DFT results

r2SCAN gives YNbAl4 (space group F-43m) a distance to the convex hull of 85 meV/atom, a cohesion energy of 4.59 eV per atom, an electronic DOS g(E_F) of 0.09 per eV per atom, an unenhanced Sommerfeld coefficient γ of 1.20 mJ/(mol K²) and a density of 4.49 g/cm3.